Simulation summary

With GGA-PBEsol, we obtain for InGaCdO4 (Cm) a cell volume V (Z = 2) of 179.1 Å³ and a volume per atom of 12.79 Å³.
Calculations on Mn8Si2B3 (Pmmn) with r²SCAN yield a cell volume V (Z = 2) of 281.6 Å³.
Calculations on iseite (Mn$_2$Mo$_3$O$_8$) with r²SCAN yield a cell volume V of 296.1 Å³ and a number of atoms in the cell of 26.
With rigid-ion Morse (force field), we obtain for lithium metazirconate (Li$_2$ZrO$_3$) (#65) a cell volume V of 131.6 Å³, a number of formula units Z of 2 and a volume per atom of 10.97 Å³.
Calculations on MgZn$_5$S$_4$Se$_2$ (#156) with PET-OMat-S (machine-learned potential) yield a cell volume V (12 atoms) of 261.7 Å³.
With MACE-MPA-0 (machine-learned potential), we obtain for TaWCN (Pm) a cell volume V (Z = 2) of 84.87 Å³.
With GGA-PBEsol, we obtain for the niobium carbide Nb$_4$C$_3$ (#166) a cell volume V (hexagonal axes) of 256.5 Å³, a number of atoms in the cell of 21 and a volume per atom of 12.21 Å³.
With r²SCAN, we obtain for the lanthanum tin nitride La$_3$SnN$_2$ (#194) a cell volume V (Z = 2) of 277.4 Å³.